First-principles data

clinohedrite (CaZnSiO4·H2O) by r²SCAN -> Kurtz–Perry effective second-harmonic generation coefficient d_KP 0.57 pm/V, maximum SHG coefficient d for parallel pump and harmonic polarizations 0.84 pm/V, Miller's delta 0.090 pm/V